| Compound | Symmetry | Method | Result |
|---|---|---|---|
| hexagonal In2Lu | P6/mmm | r²SCAN | conventional cell volume (3 atoms) 72.18 Å³ |
| monoclinic N4S4O2 | P2_1/c | r2SCAN+rVV10 | conventional cell volume (Z = 4) 635.2 Å³; volume per atom 15.88 Å³ |
| K2PrSbS4 | C2 | r2SCAN+rVV10 | conventional cell volume 434.7 Å³; number of atoms in the cell 16; volume per atom 27.17 Å³ |
| hexagonal Li6AsSb | P-6m2 | LDA | conventional cell volume 134.8 Å³; number of formula units Z 1; volume per atom 16.85 Å³ |